Formula & Space group & Theory & Remark & Result \\
\hline
Sb$_{2}$Se$_{2}$Te & No. 12 & PET-MAD-S 1.6+D3(BJ) (machine-learned potential) & - & cell volume 287.6 Å³; number of formula units Z 2 \\
magnesium zinc telluride Mg$_{2}$ZnTe$_{3}$ & No. 71 & r²SCAN & - & cell volume V (12 atoms) 305.7 Å³ \\
LaAu$_{2}$Ag$_{2}$ intermetallic & No. 139 & PBEsol & - & unit cell volume (Z = 2) 213.4 Å³ \\
CrMoO4 & C2/m & r²SCAN+U & - & volume of the unit cell (Z = 4) 294.5 Å³ \\
HgHfTiAg intermetallic & No. 35 & HSE06 & - & cell volume (8 atoms) 154.7 Å³ \\
HoIr & Pm-3m & HSE06+D3 & - & unit cell volume 36.98 Å³; number of formula units Z 1 \\
mercury tin lead phosphide Hg$_{2}$SnPbP$_{4}$ & No. 82 & HSE06 & - & unit cell volume 417.5 Å³; number of atoms in the cell 16; volume per atom 26.09 Å³ \\
Sb$_{2}$S$_{3}$ & No. 166 & r²SCAN+rVV10 & - & volume of the conventional unit cell (hexagonal axes, Z = 3) 365.4 Å³ \\
magnesium palladium silicide Mg$_{3}$Pd$_{4}$Si & No. 139 & r²SCAN+rVV10 & - & volume of the unit cell 238.4 Å³; number of atoms in the cell 16 \\
Ag2MgSiS4 & I-42m & r²SCAN & - & unit cell volume 346.4 Å³; number of atoms in the cell 16; volume per atom 21.65 Å³ \\
HfAu intermetallic & No. 129 & PET-OMat (a learned potential that was trained on PBE), at its own relaxed structure and not DFT's & - & cell volume V 78.24 Å³; number of atoms in the cell 4; volume per atom 19.56 Å³ \\
Co$_{2}$B$_{6}$O$_{9}$ClF$_{2}$(NO$_{3}$) & No. 143 & r²SCAN+U+rVV10 & - & unit cell volume 253.2 Å³; number of atoms in the cell 24 \\
m-Li$_{2}$ZrO$_{3}$ & - & MACE-MPA-0 (machine-learned potential) & - & cell volume 251.5 Å³; number of formula units Z 4 \\
CoScTe & Pnma & r²SCAN & - & volume of the unit cell 211.6 Å³; number of atoms in the cell 12 \\
Ag5Au3 & P2/m & HSE03 & - & conventional cell volume (Z = 1) 141.1 Å³ \\
CaSO$_{4}$ & No. 88 & r²SCAN & - & unit-cell volume 273.6 Å³; number of atoms in the cell 24; volume per atom 11.40 Å³ \\
spinel MgFe$_{2}$O$_{4}$ & - & MACE-MPA-0 (machine-learned potential) & not the ground state & unit-cell volume (Z = 8) 636.8 Å³ \\
cesium cobalt oxide CsCoO$_{2}$ & No. 63 & r²SCAN & - & conventional cell volume (16 atoms) 353.8 Å³; volume per atom 22.11 Å³ \\
uranium boride UB & No. 12 & r²SCAN & - & conventional cell volume 105.8 Å³; number of atoms in the cell 8 \\
lead tin cadmium telluride PbSn$_{2}$CdTe$_{4}$ & No. 25 & r²SCAN & - & cell volume V (Z = 1) 255.5 Å³ \\
triclinic Ba4Cu4TeSSe4 & No. 2 & r²SCAN & - & unit cell volume 361.9 Å³; number of formula units Z 1 \\
copper silver iodide CuAgI$_{2}$ & No. 115 & PBEsol & - & unit-cell volume (4 atoms) 118.6 Å³; volume per atom 29.66 Å³ \\
scandium gallium oxide ScGaO$_{3}$ & No. 12 & MACE-MPA-0+D3(BJ) (machine-learned potential) & - & unit-cell volume 238.1 Å³; number of formula units Z 4 \\
C15 HfZn$_{2}$ & - & r²SCAN & - & unit cell volume 386.2 Å³; number of atoms in the cell 24 \\